DFT results

Calculations on Ca2STe [R3m] with mBEEF yield a unit-cell volume (hexagonal axes) of 457.9 Å³ and a number of atoms in the cell of 12.
Calculations on Hf₃IrN [Cmcm, No. 63] with DFT-r2SCAN yield a unit-cell volume of 325.0 Å³ and a number of atoms in the cell of 20.
Calculations on half-Heusler TiNiSn [F-43m] with DFT (LDA) yield a unit cell volume of 195.5 Å³ and a number of formula units Z of 4.
Calculations on YNi₃Rh₂ [P6/mmm, No. 191] with DFT-PBE (remark: doubtful) yield a cell volume of 91.28 Å³, a number of formula units Z of 1 and a volume per atom of 15.21 Å³.
With DFT-PBE, we obtain for LiCa₂C₃H [P4/mbm, No. 127] a cell volume (Z = 2) of 174.7 Å³.
With DFT-PBEsol, we obtain for KAgO2 [Pmmm] a conventional cell volume (4 atoms) of 61.83 Å³.
Calculations on In2Al3Sb2As3 [R3m] with MACE-MPA-0 (machine-learned potential) yield a cell volume (hexagonal axes, 30 atoms) of 842.3 Å³.
With HISS, we obtain for NiAs-type NiTe [P6₃/mmc, No. 194] a conventional cell volume (Z = 2) of 70.75 Å³.
With rVV10, we obtain for Hg₃SbAs₂P₃ [P31m, No. 157] a unit cell volume of 248.5 Å³ and a number of formula units Z of 1.
Calculations on Pt₃Ni₇ [C2/m, No. 12] with DFT-PBEsol yield a unit cell volume (20 atoms) of 238.3 Å³ and a volume per atom of 11.92 Å³.
Calculations on SrAgCu₂Sb₂ [P3̄m1, No. 164] with DFT-r2SCAN yield a volume of the conventional unit cell (Z = 1) of 132.9 Å³.
Calculations on Ru [Im3̄m, No. 229] with DFT-r2SCAN yield a volume of the conventional unit cell (2 atoms) of 27.86 Å³.
Calculations on Zr₂Cu₃AgSi₄ [C222, No. 21] with DFT-r2SCAN yield a conventional cell volume of 298.9 Å³ and a number of formula units Z of 2.
Calculations on Ca₂Pd₂Cu [Immm, No. 71] with DFT-r2SCAN yield a volume of the unit cell of 205.4 Å³, a number of formula units Z of 2 and a volume per atom of 20.54 Å³.
Calculations on In₂AsP [Cm, No. 8] with r2SCANh yield a unit cell volume of 429.9 Å³ and a number of atoms in the cell of 16.
With DFT-PBE, we obtain for CsZnSb₂ [P4/nmm, No. 129] a conventional cell volume of 283.9 Å³, a number of formula units Z of 2 and a volume per atom of 35.49 Å³.
Calculations on Mg₂Pb₂SSe₃ [P3m1, No. 156] with HISS yield a cell volume of 247.8 Å³ and a number of formula units Z of 1.
Calculations on CaVF₄ [I4₁md, No. 109] with r2SCAN+U yield a unit cell volume (24 atoms) of 338.2 Å³.
Calculations on PbSi4CGe4 [R3m] with DFT-PBEsol yield a cell volume (hexagonal axes) of 615.8 Å³ and a number of formula units Z of 3.
Calculations on Pd₂RhAl [P4/mmm, No. 123] with optB86b-vdW yield a unit cell volume (Z = 1) of 57.08 Å³ and a volume per atom of 14.27 Å³.
With r2SCAN+rVV10, we obtain for La₃BiN [P6₃/mmc, No. 194] a conventional cell volume of 264.9 Å³, a number of atoms in the cell of 10 and a volume per atom of 26.49 Å³.
With DFT-r2SCAN, we obtain for LaB₂N₃ [P6₃/mcm, No. 193] a unit cell volume (12 atoms) of 138.7 Å³.
With DFT-PBE, we obtain for LiAgBe₂P₂ [P4mm, No. 99] a unit cell volume (Z = 1) of 83.14 Å³ and a volume per atom of 13.86 Å³.
Calculations on ZrGe₂CuN [P4/mmm, No. 123] with DFT-PBEsol yield a volume of the unit cell of 76.31 Å³ and a number of formula units Z of 1.
Calculations on Sn₃Si₃Ge₁₀ [Imm2, No. 44] with DFT-PBE yield a volume of the conventional unit cell of 811.9 Å³ and a number of formula units Z of 2.
With DFT-PBEsol, we obtain for NbRuAl [Amm2, No. 38] a cell volume V (24 atoms) of 366.6 Å³.
Calculations on AlTi₈Nb₈Sb₇O₄₈ [P1, No. 1] with r2SCANh yield a unit cell volume (72 atoms) of 879.1 Å³.
With DFT-r2SCAN, we obtain for Ti2CBi2 [R-3m] a volume of the conventional unit cell (hexagonal axes, Z = 3) of 308.2 Å³ and a volume per atom of 20.55 Å³.
Calculations on Y₂SSe₂ [P6̄m2, No. 187] with PET-OMat-S (machine-learned potential) yield a volume of the unit cell (5 atoms) of 150.4 Å³.
Calculations on InV3O8 [P1] with r2SCAN+U yield a volume of the unit cell of 148.8 Å³ and a number of atoms in the cell of 12.
Calculations on Zn7O2(AsO6)(AsO4) [Imma] with DFT-r2SCAN yield a volume of the conventional unit cell (84 atoms) of 896.3 Å³.
Calculations on SrCoGa6 [P4/mmm] with DFT-r2SCAN yield a volume of the unit cell of 145.8 Å³ and a number of formula units Z of 1.